Task: estimate the r2SCAN result for the (121) surface plane of Zr₃S [P4₂/n, no. 86].
Answer: surface energy per unit area 1.5 J/m^2

Q: What does r2SCAN give for Sm₃AgSiS₇ [P6₃, no. 173]?
A: The effective hole mass parallel to the ab plane is 0.95 m₀ and the c-axis hole mass mh,c is 3.8 m₀.

Task: estimate the rVV10 result for Mg3Sc4Ti [P4/mmm] (remark: doubtful: it includes the strain energy of another functional's geometry).
Answer: formation energy from the elements 0.0 eV atom⁻¹

Q: What does r2SCAN+rVV10 give for amorphous Sb40S36Te24 (remark: a learned potential made the glass; this method failed its lab check; its conductivities tend to be low)?
A: The Allen–Feldman thermal conductivity κAF at T = 600 K is 0.182 W m-1 K-1.